Simulation summary

Calculations on ordered Mg2IrGe0.5Si0.5 (space group P-6m2) with r2SCAN meta-GGA yield a bare intraband plasma frequency ħω_p of 5.12 eV, a smallest principal Drude plasma energy ħω_p of 1.03 eV, a lowest plasmon frequency of 17.36 eV, a solar absorptance of an opaque sample of 48 % and a hyperbolic spectral bandwidth Δ(ħω) of 0.48 eV. With r2SCAN meta-GGA, we obtain for YRuPtGe2 (space group I-4m2) an Y 4d partial density of states at the Fermi level per eV per Y atom of 0.59, a Ru 4d partial density of states at the Fermi level per eV per Ru atom of 0.59, a Pt 5d partial density of states at the Fermi level per eV per Pt atom of 0.19, a Ge 4s partial density of states at the Fermi level per eV per Ge atom of 0.025 and a Ge 4p partial density of states at the Fermi level per eV per Ge atom of 0.19.